Computed values

tetragonal LiNiCo₃S₄ (space group #111) by r2SCAN (remark: the magnetic order is undecided) => total magnetic moment per formula unit 2.0 Bohr magnetons